Calculated properties

Sn$_{2}$AgPd$_{8}$ (Immm)
functional: r2SCAN meta-GGA
energy of formation: -0.3 eV per atom

ThTeF$_{2}$ (Pmmn), under uniaxial strain of -2.4% in the [001] direction
functional: r²SCAN+rVV10
calculated band gap: 1.7 eV